DFT results

r2SCAN+rVV10 run on Hf3LaAs4 in R-3m, #166 finished: E_f = -1.31 eV per atom
SevenNet-0 (machine-learned potential) run on La2Nb2SiO9 in C2/m finished: E_f = -2.98 eV per atom
r2SCAN meta-GGA run on SnY2N in R-3m, #166 finished: E_f = -1.29 eV per atom
r2SCAN meta-GGA run on ZrAuIn in F-43m finished: E_f = -0.62 eV per atom